Simulation summary

With r²SCAN, we obtain for Zn$_3$Pt$_4$Ta (P4/mmm) a volume per atom of 14.7 Å³/atom.